La3Rh3Ga8 in C2/m by r2SCAN meta-GGA -> permittivity at 633 nm (ε1) -1.2, permittivity at 633 nm (ε2) 23
AgZn2AlSe4 in I-42m by r2SCAN meta-GGA -> gap slope with pressure 61.8 meV/GPa, computed gap slope with log volume -3.88 eV, computed least direct gap slope with log volume -3.88 eV, hydrostatic bulk modulus 62.8 GPa